Calculated properties

Crystal & Space group & Case & Theory & Remark & Result \\
\hline
Pr2AuP2O & C2/m & - & r2SCAN meta-GGA & - & imaginary dielectric function ε$_2$ (interband only) at 0.5 eV 3.8; imaginary dielectric function ε$_2$ (interband only) at 0.75 eV 8.3; imaginary dielectric function ε$_2$ (interband only) at 1 eV 4.9; imaginary dielectric function ε$_2$ (interband only) at 1.25 eV 3.9; imaginary dielectric function ε$_2$ (interband only) at 1.5 eV 6.8; imaginary dielectric function ε$_2$ (interband only) at 2 eV 7.3 \\
Fm$\bar{3}$m Rh(100) deposited on Fm$\bar{3}$m MgO(100) & - & - & r2SCAN+rVV10 & - & shortest distance across the interface 2.26 Å; interfacial dipole shift 1.85 eV \\
Sr$_6$CaHf(BO$_3$)$_6$ & No. 148 & oxygen vacancy defect (Vac$_{\mathrm{O}}$), site 18f at 0.01 0.26 0.19 & HSE06 hybrid DFT & - & E(2+/0) - E$_{VBM}$ 3.96 eV; E$_{CBM}$ - E(2+/0) 2.50 eV; acceptor ionization energy (0/1-) 5.94 eV; E$_{CBM}$ - E(0/1-) 0.52 eV; E(1-/2-) - E$_{VBM}$ 6.26 eV; E$_{CBM}$ - E(1-/2-) 0.20 eV \\
Sc$_2$PdPt$_9$ & No. 123 & - & r2SCAN meta-GGA & - & mean Sc Bader volume 9.0 Å3; mean Pd Bader volume 13.9 Å3; mean Pt Bader volume 17.2 Å3 \\
NaGaTe2 & Cmc21 & - & r2SCAN meta-GGA & - & G-modulus 10 GPa; Young's modulus E 26 GPa \\
Cs$_2$GeF$_6$ & No. 225 & - & r2SCAN meta-GGA & - & bulk modulus B 19 GPa \\
Ga$_2$SnTe & No. 122 & - & r2SCAN meta-GGA & without LO-TO splitting & highest optical phonon frequency at Γ 242 1/cm \\
Sn$_3$Ge$_2$SiN$_8$ & No. 160 & at 1.5 GPa & GGA-PBEsol & - & lowest optical-branch frequency at the BZ center (negative for an imaginary mode) 90.33 1/cm; isotropic average of the lattice thermal conductivity tensor at 300 K 21.11 W m⁻¹ K⁻¹; in-plane (⊥ c) lattice thermal conductivity at 300 K 19.94 W m⁻¹ K⁻¹; κ$_L$ along the c axis at 300 K 23.43 W m⁻¹ K⁻¹; isotopically pure lattice thermal conductivity κ$_{pure}$ at 300 K, averaged over x, y and z 21.92 W m⁻¹ K⁻¹ \\
YTaRu$_2$ & No. 123 & - & r2SCAN meta-GGA & - & mean imaginary part of the interband dielectric function from 800 to 2500 nm 31 \\
LiRuF$_6$ & No. 148 & - & r2SCAN meta-GGA & - & theoretical band gap E$_g$ 2.00 eV \\
Sr$_2$VS$_4$ & No. 11 & - & r2SCAN+rVV10 shifted to the HSE06 gap & - & refractive index extrapolated to infinite wavelength 2.34; clamped-ion dielectric permittivity ε(∞) 5.49; real part of the complex refractive index at 589 nm 2.51; Δn(λ → ∞) 0.198; birefringence at 589 nm 0.628; direct absorption onset at α = 1 μm⁻¹ 1.95 eV \\
SrCaSn$_2$O$_6$ & No. 31 & - & r2SCAN meta-GGA & - & average Bader charge of Sr 1.62 e; average Bader charge of Ca 1.62 e; average Bader charge of Sn 2.57 e; average Bader charge of O -1.40 e \\
ScNbRu$_2$ & No. 51 & - & r2SCAN meta-GGA & - & ρλ figure of merit along the worst transport axis 25.3 ×10⁻¹⁶ Ω m² \\
Hf$_4$ZrN$_4$ & No. 87 & - & r2SCAN meta-GGA & - & G-modulus 128 GPa; Young's modulus E 325 GPa; Poisson's ratio 0.27; mass per unit volume 12.2 g/cm3; hydrostatic bulk modulus 238 GPa; universal anisotropy index A^U 0.06 \\
Sc$_{39}$N$_{34}$ & No. 164 & - & r2SCAN meta-GGA & - & partial DOS of Sc 3d states at E$_F$ per eV and Sc atom 0.27; partial DOS of N 2p states at E$_F$ per eV and N atom 0.015 \\
HfZrO & No. 14 & - & r2SCAN meta-GGA & - & C44 111 GPa; C55 116 GPa; C66 110 GPa; C15 -1.0 GPa; C25 -1.1 GPa; C35 1.9 GPa \\
Li$_2$WO$_3$(TeO$_3$) & No. 14 & - & r2SCAN with spin–orbit coupling & - & SOC-induced valence-band spin splitting 0.00 meV; valence-band spin-splitting constant 0.00 eV Å; spin splitting Δ$_{CB}$ 0.00 meV; linear spin-splitting coefficient of the conduction band 0.00 eV Å \\
Nd3Au3Bi4 & I-43d & - & r2SCAN+rVV10 & - & average Bader charge of Nd 1.61 e; average Bader charge of Au -1.10 e; average Bader charge of Bi -0.38 e \\
Sr$_2$NiTeO$_6$ & No. 225 & - & r2SCAN+U & - & number of 2p electrons per oxygen atom in filled states 5.2; occupied O 2p band centre relative to the VBM -2.28 eV \\
V$_2$Pd$_3$ & No. 139 & - & DFT-LDA & doubtful: it includes the strain energy of another functional's geometry & ΔE$_f$ -0.24 eV per atom \\
Au2O(SeO3)2 & Pba2 & - & r2SCAN+rVV10 & - & energy above hull (E$_{hull}$) 5 meV per atom; cohesive energy 3.50 eV per atom; mass per unit volume 7.03 g/cm3; spin-orbit-corrected formation energy per atom -0.519 eV per atom \\
Zr2Fe2Co2GaAl & P-4m2 & - & r2SCAN meta-GGA & The state that began with all its spins parallel has lost its moments, and lies 48 meV per spin above this order in r2SCAN, which is far less than parallel spins do in the model. So its spins don't follow the model, and none of these values can be relied on & mean local plus induced spin moment per Fe atom 1.88 μB; mean local plus induced spin moment per Co atom 0.79 μB \\
sulvanite-type Cu3VTe4 & P-43m & - & r2SCAN+rVV10 & - & K/G 1.67; longitudinal sound velocity v$_L$ 3.27 km s⁻¹; transverse speed of sound 1.88 km s⁻¹; mean sound speed 2.09 km s⁻¹; Θ$_D$ 213 K; theoretical minimum κ$_L$ 0.46 W m⁻¹ K⁻¹ \\
NiZrF6 & Fm-3m & +0.75% biaxial strain in the (001) plane & r2SCAN meta-GGA & - & lowest optical-branch frequency at the BZ center (negative for an imaginary mode) 12.78 1/cm \\